According to r²SCAN+rVV10, Ru2NiAl2 in I4mm has a conventional cell volume (10 atoms) of 127.0 Å³.
According to DFT (r2SCAN), Sc2AsS in I4_1/amd has a volume of the unit cell of 306.2 Å³ and a number of formula units Z of 4.
At the DFT (r2SCAN) level, Cs2NaYbCl6 in Fm-3m shows a cell volume V (40 atoms) of 1207 Å³ and a volume per atom of 30.17 Å³.
At the MACE-MPA-0 (machine-learned potential) level, ordered In0.5Ga0.25Al0.25Sb in Amm2 shows a unit cell volume (16 atoms) of 525.6 Å³.
At the DFT (r2SCAN) level, BiCrBPTe6 in P1 shows a volume of the unit cell (10 atoms) of 306.9 Å³ and a volume per atom of 30.69 Å³.
At the r²SCAN+D3(BJ) level, InB2N2P in P3m1 shows a volume of the conventional unit cell (Z = 2) of 147.5 Å³.
According to SOGGA, Mo3B2 in P4/mbm has a conventional cell volume (10 atoms) of 111.4 Å³.
At the PET-OMat-S (machine-learned potential) level, cubic Ag2O in Pn-3m shows a cell volume of 111.4 Å³ and a number of atoms in the cell of 6.